Calculated properties

Task: estimate the DFT-r2SCAN result for Ca3La2Si4 (P21/c).
Answer: elastic constant (C46) -2.0 GPa

Task: estimate the r²SCAN+rVV10 result for monoclinic C₈H₁₆FeN₄Na₂O₄S₂ (P2₁/c).
Answer: elastic constant (C11) 37.2 GPa, elastic constant (C12) 17.3 GPa, elastic constant (C13) 13.2 GPa, elastic constant (C22) 57.3 GPa, elastic constant (C23) 15.5 GPa and elastic constant (C33) 41.0 GPa

Q: What does DFT-r2SCAN give for cubic IrRhScY (F4̄3m)?
A: The elastic constant (C11) is 194 GPa, the elastic constant (C12) is 119 GPa and the elastic constant (C44) is 52.3 GPa.

Q: What does DFT-r2SCAN give for tetragonal Co₅ScZr₄ (P4/mmm)?
A: The elastic constant (C11) is 223 GPa, the elastic constant (C12) is 77.9 GPa, the elastic constant (C13) is 74.4 GPa, the elastic constant (C33) is 222 GPa, the elastic constant (C44) is 66.0 GPa and the elastic constant (C66) is 67.4 GPa.

Task: estimate the DFT-r2SCAN result for orthorhombic Ga₃NiRh₄ (Pmmm).
Answer: elastic constant (C44) 55.6 GPa, elastic constant (C55) 105 GPa and elastic constant (C66) 113 GPa

Q: What does DFT-r2SCAN give for TbCl2F (C2/c)?
A: The elastic constant (C46) is -16.2 GPa.

Q: What does DFT-r2SCAN give for monoclinic As₄Mn₃Rh (P2/m)?
A: The elastic constant (C11) is 143 GPa, the elastic constant (C12) is 61.4 GPa, the elastic constant (C13) is 61.2 GPa, the elastic constant (C22) is 147 GPa, the elastic constant (C23) is 71.5 GPa and the elastic constant (C33) is 135 GPa.

Task: estimate the DFT-r2SCAN result for tetragonal Nb₅Ru (P4/mmm).
Answer: elastic constant (C11) 288 GPa, elastic constant (C12) 183 GPa, elastic constant (C13) 138 GPa, elastic constant (C33) 309 GPa, elastic constant (C44) 47.0 GPa and elastic constant (C66) 41.3 GPa